Simulation summary

Task: estimate the r2SCAN meta-GGA result for SnScY [P4/nmm].
Answer: CIELAB lightness L* 76, CIELAB a* 0.00, CIE 1976 b* coordinate 2 and CIELAB chroma C* 2

Task: estimate the r2SCAN meta-GGA result for Sn$_7$Au$_2$Ba$_3$ [Cmmm].
Answer: CIELAB lightness L* 81, CIELAB a* 1, CIE 1976 b* coordinate 6 and CIELAB chroma C* 6

Q: What does r2SCAN meta-GGA give for Zn$_{14}$AuAg [Amm2]?
A: The CIELAB lightness L* is 92, the CIELAB a* is 0.00, the CIE 1976 b* coordinate is -3 and the CIELAB chroma C* is 3.

Task: estimate the r2SCAN meta-GGA result for InTi$_5$Sb$_2$ [I4/mcm].
Answer: CIELAB lightness L* 73, CIELAB a* 1, CIE 1976 b* coordinate 4 and CIELAB chroma C* 4

Q: What does r2SCAN meta-GGA give for InRh$_2$La$_6$ [C2/m]?
A: The CIELAB lightness L* is 81, the CIELAB a* is -1, the CIE 1976 b* coordinate is 4 and the CIELAB chroma C* is 4.

Q: What does r2SCAN meta-GGA give for BaPd2Al3 [Cmcm]?
A: The CIELAB lightness L* is 77, the CIELAB a* is 2, the CIE 1976 b* coordinate is 2 and the CIELAB chroma C* is 3.

Q: What does r2SCAN meta-GGA give for φ-In$_2$Ag?
A: The CIELAB lightness L* is 93, the CIELAB a* is -1, the CIE 1976 b* coordinate is 2 and the CIELAB chroma C* is 2.

Task: estimate the r2SCAN meta-GGA result for Co$_2$SrSi [P6$_3$/mmc].
Answer: CIELAB lightness L* 74, CIELAB a* -2, CIE 1976 b* coordinate -4 and CIELAB chroma C* 4

Q: What does r2SCAN meta-GGA give for YRu6P4 [P-6m2]?
A: The CIELAB lightness L* is 76, the CIELAB a* is 3, the CIE 1976 b* coordinate is -2 and the CIELAB chroma C* is 3.

Task: estimate the r2SCAN meta-GGA result for AgPt$_2$PdCa$_4$ [R$\bar{3}$m].
Answer: CIELAB lightness L* 84, CIELAB a* 2, CIE 1976 b* coordinate 8 and CIELAB chroma C* 8

Task: estimate the r2SCAN meta-GGA result for Y3Ga2Si3 [Cmcm].
Answer: CIELAB lightness L* 76, CIELAB a* -1, CIE 1976 b* coordinate 2 and CIELAB chroma C* 3

Task: estimate the r2SCAN+rVV10 result for AgBiAuSe3 [P21/m].
Answer: CIELAB lightness L* 71, CIELAB a* -2, CIE 1976 b* coordinate -8 and CIELAB chroma C* 8